| Formula | Symmetry | System | Functional | Remark | Result | expt. |
|---|---|---|---|---|---|---|
| Al5Sb3Te3 | Pmm2 | - | r2SCANh | - | electronic permittivity 8.04; lowest optical vibration at Γ 37 cm⁻¹; highest vibration at Γ, with the longitudinal shift 368 cm⁻¹ | - |
| RbPaO3 | Pm-3m | - | r2SCAN+rVV10 | - | volume 16.7 Å³ per atom | - |
| LaYTa2O8 | Cm | 2/2 superlattice | HSE06 | - | mean distance from La to its 9 nearest neighbours 2.631 Å; mean distance from Y to its 9 nearest neighbours 2.580 Å | - |
| Mg2Pt2Ga | C2/c | - | r²SCAN | - | colour CIELAB (L*) 79; colour CIELAB (a*) -2; colour CIELAB (b*) 7; colour CIELAB (C*) 7 | - |
| MoRh6Zn | P4/mmm | - | r²SCAN | - | quadrupole coupling size (Zn) 4.14 MHz; highest NQR line (Zn) 1.24 MHz | - |
| Cd(OH)Cl | P63mc | - | r2SCAN and r2SCAN+rVV10 | - | highest polar longitudinal frequency 3717 cm-1 | - |
| BaSn4Sb2 | R-3m | - | r2SCAN+rVV10 | - | absorption of a small sphere in water (400 to 700 nm) 10 μm²/μm³; absorption of a small sphere in water (700 to 1350 nm) 3.0 μm²/μm³ | - |
| Au2HfGa | I4/mmm | - | r²SCAN | - | unscreened plasma energy of free electrons 5.80 eV; least unscreened plasma energy over polarisations 5.29 eV; lowest plasmon 13.55 eV; plasmonic quality −ε1/ε2 at 633 nm 0.25; sunlight absorbed by an opaque piece 37 %; daylight through a 10 nm film 22 % | - |
| HfCrC | P-62m | - | r²SCAN | - | reflectance (450 nm) 49 %; reflectance (550 nm) 53 %; reflectance (633 nm) 56 %; reflectance (650 nm) 55 % | - |
| MgNiO3 | P-31c | - | HSE06 | - | computed band gap 2.72 eV | - |
| high-temperature monoclinic BiPO4 | - | for T = 600 K | r²SCAN | - | frequency below which heat is carried in 100 nm grains (50%) 61 cm-1; frequency below which heat is carried in 100 nm grains (90%) 528 cm-1 | - |
| zinc-blende GaAs | F-43m | vacancy-Si pair (V_As–Si_As) | r²SCAN | v_As can rearrange into a lower defect | binding energy (positive if they attract) (Si_As(-1) + v_As(+3) → Si_As–v_As(+2)) 0.82 eV; binding energy (positive if they attract) (Si_As(-1) + v_As(+1) → Si_As–v_As(0)) 0.40 eV; binding energy (positive if they attract) (Si_As(-1) + v_As(-1) → Si_As–v_As(-2)) -0.13 eV | - |
| Ti2Ni | I4/mmm | +2.4% equibiaxial strain in (001) | r²SCAN | - | lattice constant a 3.064 Å; lattice constant c 9.425 Å; density 5.798 g/cm³; mean distance to the nearest neighbour 2.626 Å; shortest distance from Ti to its first shell of neighbours 2.626 Å; longest distance from Ti to its first shell of neighbours 3.228 Å | - |
| LaTaAsO | P4/nmm | - | r²SCAN | - | permittivity at 633 nm (ε1) 12; permittivity at 633 nm (ε2) 5.8 | - |
| Ba3MnRu2O9 | P-3m1 | - | r2SCAN+U | - | rms displacement at 298 K (O, c) 0.085 Å; rms displacement at 298 K (O, perpendicular to c) 0.085 Å | - |
| Fe6Ga2C | P4/mmm | - | r²SCAN | - | mean Bader charge (Fe) 0.25 e; mean Bader charge (Ga) -0.04 e; mean Bader charge (C) -1.43 e | - |
| ThFeAsN | P4/nmm | - | r²SCAN | - | rms displacement at 298 K (N, perpendicular to c) 0.068 Å | - |
| TaSe2 | P-1 | - | r2SCAN+rVV10 | - | states at Fermi level with spin-orbit coupling 0.29 per eV per atom | - |
| LiCuAl7O14H5 | R3m | - | r²SCAN | - | volume 8.0 Å³ per atom | - |
| antiperovskite Ca3BiN | - | (110)-oriented surface | r²SCAN | - | surface energy 0.99 J/m² | - |
| film of CuGaS2(110) on CaF2(110) | - | - | r2SCAN+rVV10 with HSE06 band edges | - | valence offset (film less substrate) 4.75 eV; conduction offset (film less substrate) -2.56 eV | - |
| Zr4SnSe10 | C2/m | isolated sheet, 1L nanosheet | HSE12s | - | computed smallest direct gap 1.346 eV | - |
| TcBe8Al3 | P3m1 | - | r²SCAN | - | resistivity times mean free path along worst axis 53.2 ×10⁻¹⁶ Ω m² | - |
| Rh(111) on C(111) (diamond structure) | - | - | r2SCAN+rVV10 | this method failed its lab check | work of separation 2.71 J/m²; work of adhesion (at most twice the metal's surface energy) 2.71 J/m²; contact angle 89 degrees | Rh on C (graphite): work of adhesion = 3.185 J/m² (2273 K, liquid metal, carbon-free melt, non-equilibrium contact) |
| Y5Co2Si | Fmmm | Zn substitutional on Co (site 1 of 2), 1 out of 8 | PBEsol | - | density of states within about 0.4 eV of the Fermi level 1.010 states/eV per atom | - |
| BaPtZn2P | I4mm | - | r²SCAN | - | states at the Fermi level per eV per atom of its element (Ba 5d) 0.36; states at the Fermi level per eV per atom of its element (Pt 5d) 0.22; states at the Fermi level per eV per atom of its element (Zn 3d) 0.009; states at the Fermi level per eV per atom of its element (P 3p) 0.35 | - |
| ScPuSe2 | R-3m | - | r²SCAN | - | mean Bader charge (Sc) 1.64 e; mean Bader charge (Pu) 1.29 e; mean Bader charge (Se) -1.47 e | - |
| Sr2PdPt | P4/mmm | - | r²SCAN | - | unscreened plasma energy of free electrons 2.90 eV; least unscreened plasma energy over polarisations 2.68 eV; lowest plasmon 10.10 eV; plasmonic quality −ε1/ε2 at 633 nm 0.41; sunlight absorbed by an opaque piece 43 %; daylight through a 10 nm film 33 % | - |
| AuI | P42/ncm | - | r2SCAN+rVV10 | - | density 8.43 g/cm³; energy above competing phases 4 meV/atom; cohesive energy 2.66 eV/atom | density = 8.25 g/cm³ (tetragonal), cohesive energy = 501 kJ/mol (heats of formation) |
| Sr2Sb2O7 | C2/m | - | sX-LDA | - | computed smallest direct gap 4.221 eV | - |
| K3RhCl6 | P21/c | - | r2SCAN+rVV10 | - | hole mass (at 7° from c) 18 m_e; hole mass (along b) 22 m_e; hole mass (at 7° from the normal to the bc plane) 40 m_e | - |
| Sr2MnN3 | Cmce | - | r²SCAN | - | elastic constant (C11) 196 GPa; elastic constant (C12) 34.3 GPa; elastic constant (C13) 62.4 GPa; elastic constant (C22) 163 GPa; elastic constant (C23) 58.8 GPa; elastic constant (C33) 211 GPa | - |